Calculated properties

| Crystal | Space group | Method | Remark | Result |
|---|---|---|---|---|
| tetragonal Li2Ta3 | I4/mmm, #139 | optB86b-vdW | - | unit cell volume (10 atoms) 173.9 Å³ |
| monoclinic Al2Ga4N4SbP | Cm, #8 | PBEsol | - | unit cell volume 347.5 Å³; number of atoms in the cell 24 |
| PbRuO2S | P4/mmm | PBE | - | unit cell volume 77.49 Å³; number of formula units Z 1 |
| hexagonal ZrLa2N2S2 | P-6m2, #187 | SevenNet-l3i5 (machine-learned potential) | - | unit cell volume (7 atoms) 145.8 Å³ |
| orthorhombic PdZr | Cmcm, #63 | BLYP | - | unit cell volume 161.0 Å³; number of atoms in the cell 8 |
| monoclinic ordered InAs0.25Sb0.75 | C2/m, #12 | PBEsol | - | unit cell volume 419.5 Å³; number of atoms in the cell 16 |
| triclinic Ni8Pd2CoMn | P-1, #2 | PET-OMat-S (machine-learned potential) | - | unit cell volume (Z = 1) 141.7 Å³; volume per atom 11.80 Å³ |
| zinc blende AlP | - | AFQMC | - | unit cell volume 163.8 Å³; number of atoms in the cell 8 |
| hexagonal CaBaOS | P63mc, #186 | PBEsol+U+D4 | - | unit cell volume (8 atoms) 197.9 Å³ |
| In3AlN4 | P3m1 | GFN1-xTB (tight binding) | - | unit cell volume (8 atoms) 129.0 Å³ |
| tetragonal Rh2Ir2ZrSc3 | P4mm, #99 | PBEsol | - | unit cell volume (Z = 1) 132.2 Å³ |
| trigonal Hf2NaN3 | P-3m1, #164 | r2SCAN | - | unit cell volume (6 atoms) 75.51 Å³ |
| ε-Cu3Sb | Pmmn | r2SCAN | - | unit cell volume (8 atoms) 116.6 Å³ |
| orthorhombic NbNa2SbO6 | Imma, #74 | r2SCAN | - | unit cell volume (Z = 4) 554.4 Å³ |
| ScTaPb3Ge | C2 | PBE | - | unit cell volume 278.9 Å³; number of formula units Z 2 |
| tetragonal AlAu6Zr | P4/mmm, #123 | r2SCAN | - | unit cell volume (Z = 1) 142.1 Å³ |
| WCr3O12 | Pm | rev-vdW-DF2 | - | unit cell volume 192.0 Å³; number of atoms in the cell 16 |
| CoNiP | F-43m | r2SCAN | - | unit cell volume (12 atoms) 137.5 Å³ |
| tetragonal TaTi4N4 | I4/m, #87 | r2SCAN+rVV10 | - | unit cell volume 190.1 Å³; number of formula units Z 2 |
| orthorhombic Al5Rh6Hf | Cmmm, #65 | r2SCAN | - | unit cell volume 334.7 Å³; number of formula units Z 2 |
| Pt2MgGa | P4/mmm | HSE06 | - | unit cell volume 60.58 Å³; number of atoms in the cell 4 |
| tetragonal Ga2ZnCuLa | I-4m2, #119 | PET-MAD-S 1.6 (machine-learned potential) | - | unit cell volume (10 atoms) 187.1 Å³ |
| orthorhombic BaTeSeS | Pmm2, #25 | PBEsol | - | unit cell volume 115.8 Å³; number of formula units Z 1 |
| cubic YK3F6 | Fm-3m, #225 | HSE06 | - | unit cell volume (Z = 4) 812.8 Å³ |
| monoclinic CdAgPS4 | C2, #5 | HSE06 | - | unit cell volume 347.3 Å³; number of atoms in the cell 14; volume per atom 24.81 Å³ |
| orthorhombic Zr2AlAuO6 | Pmm2, #25 | PBEsol | - | unit cell volume 139.1 Å³; number of formula units Z 1 |
| celestine (SrSO4) | Pnma | vdW-DF-cx | - | unit cell volume 306.2 Å³; number of atoms in the cell 24; volume per atom 12.76 Å³ |
| monoclinic Zn2CdMgTe4 | Cm, #8 | PET-OMat-S (machine-learned potential) | - | unit cell volume 518.2 Å³; number of formula units Z 2 |
| cubic GaB3N4 | P-43m, #215 | r2SCAN | - | unit cell volume 57.25 Å³; number of formula units Z 1; volume per atom 7.156 Å³ |
| Zr3Si3N8 | R-3m | PET-MAD-S 1.6 (machine-learned potential) | - | unit cell volume (hexagonal axes, 42 atoms) 464.5 Å³; volume per atom 11.06 Å³ |
| orthorhombic WRuCN | Amm2, #38 | PBEsol | - | unit cell volume (16 atoms) 161.5 Å³ |
| tetragonal PdB | I41/amd, #141 | PBEsol | doubtful: it relaxed to a cell whose proportions differ from the given one's by over 8% | unit cell volume (16 atoms) 162.5 Å³ |